Formula	Symmetry	Theory	Mean frequency-normalised phonon linewidth at room temperature from HSE06 Boltzmann transport [%]
InV3O9	C2/c	Boltzmann equation in the hybrid HSE06	18.64